| crystal | symmetry | method | tantalum 5d density of states at the Fermi energy per eV per tantalum atom | niobium 4d density of states at the Fermi energy per eV per niobium atom | chromium 3d density of states at the Fermi energy per eV per chromium atom |
|---|---|---|---|---|---|
| ordered Ta0.5Nb0.5Cr2 | F-43m | r2SCAN | 0.60 | 0.67 | 0.94 |